According to PBE0, the C_O–La_Zr complex in monoclinic zirconium dioxide (remark: the host may rearrange around C_O–La_Zr(+5); C_O–La_Zr(+5) may not be converged; C_O(+6) may not be converged) has a binding energy for C_O[6+] + La_Zr[−] → (C_O–La_Zr)[5+] (> 0 is attractive) of 1.67 eV.

At the PBE0 level, the Cl_O–V_O complex in corundum (aluminum oxide) (remark: the host may rearrange around Cl_O–v_O(-1); the host may rearrange around Cl_O(-1)) shows a binding energy for Cl_O[−] + V_O[0] → (Cl_O–V_O)[−] (> 0 is attractive) of 2.16 eV.